compound  space group  method  result
Al0.75Ga0.25As0.5625Sb0.4375/InP0.8125As0.1875 heterostructure (substrate: InP(001))  -  HSE06 + SOC  electron barrier from the first layer into the second -0.729 eV; hole barrier from the first layer into the second 0.352 eV; calculated first layer's gap 1.544 eV; calculated second layer's gap 1.166 eV
O5 Pb2 Ru1  I4mm  r2SCAN+rVV10  formation energy -1.12 eV/atom
LaPtAuIn  R3m  SevenNet-l3i5 (machine-learned potential)  volume 23.7 Å³/atom
B1 Br2 O3 Rb1 Zn2  R32  r2SCAN+D4  formation energy -1.98 eV/atom